| Compound | Case | Functional | Core-level binding energy shift [eV] | Initial-state contribution to the binding energy shift [eV] | Screening contribution to ΔEB [eV] |
|---|---|---|---|---|---|
| samarium monoaluminate perovskite | samarium 3d core state, reference: fcc samarium, in space group 225 | DFT (r2SCAN) | -0.42 | -2.80 | 2.38 |